beta-manganese monoboride, under uniaxial strain of +0.75% in the [010] direction / DFT-PBEsol / D(E) averaged from about 0.2 eV below to about 0.2 eV above EF 0.593 states/eV per atom / spin polarization ratio near the Fermi energy 30.87 % / maximum spin magnetic moment on a single atom 1.822 μ_B / strain energy per atom 0.588 meV atom⁻¹ / σ_uniaxial (tensile > 0) 3.309 GPa
sodium plutonium oxide (Na₅PuO₄) (C2/m) / DFT-r2SCAN / magnitude of ms(Pu) with SOC 3.32 μ_B
titanium gallium arsenide (Ti₆GaAs₂) (P6̄2m) / mBEEF / ΔHf -0.75 eV per atom
LaAuIn2 (I4/mmm) / DFT-r2SCAN / ε′(633 nm) -14 / ε2 at 633 nm 14
HfNb6Mo2 (C2/m) / DFT-r2SCAN (remark: metallic, and in good metals electrons carry most of the heat) / Pugh's ductility index (B/G) 4.60 / longitudinal sound velocity 4.91 km/s / speed of sound (transverse waves) 2.01 km/s / average elastic wave velocity vm 2.28 km/s / Debye temperature 260 K / glass limit of κ_lat 0.73 W m-1 K-1
zirconium vanadium oxide (ZrV₃O₉) (Cc) / r2SCAN+U / Pugh's ductility index (B/G) 1.46 / longitudinal sound velocity 4.80 km/s / speed of sound (transverse waves) 2.87 km/s / average elastic wave velocity vm 3.18 km/s / Debye temperature 368 K / glass limit of κ_lat 0.89 W m-1 K-1
mercury rhenium oxide (Hg₂ReO₅) (P1̄) / r2SCAN+rVV10 / B0 34 GPa
Heusler Au₂TiIn / DFT-r2SCAN / reflectance at 450 nm 57 % / reflectance at 550 nm 53 % / reflectance at 633 nm 50 % / reflectance at 650 nm 49 %
Ca-Cu-Au compound CaCuAu₄ (C2/m) / DFT-r2SCAN / DOS at the Fermi level 0.25 per eV per atom
europium gold phosphide (EuAuP) (P6₃/mmc) / DFT-r2SCAN / average volume of europium atoms by Bader partitioning 19.2 Å³ / average volume of gold atoms by Bader partitioning 24.4 Å³ / average volume of phosphorus atoms by Bader partitioning 22.4 Å³
thallium calcium vanadium fluoride (TlCaVF₆) (Imma) / r2SCAN+U / magnetic moment on the vanadium atom 1.52 μ_B
palladium platinum germanide (PdPt₁₄Ge) (Cmmm) / DFT-r2SCAN / nearest-neighbour Pt–Pt distance 2.68 Å / nearest-neighbour bond length d(Pt–Ge) 2.69 Å / nearest-neighbour bond length d(Pd–Pt) 2.71 Å